- Fr2NaCu2Cl6 (space group C2/m): r2SCAN+rVV10 mean atomic volume 28.5 Å^3/atom
- orthorhombic MgAg$_{2}$Au$_{3}$ (space group Cmmm): r²SCAN mean atomic volume 17.3 Å^3/atom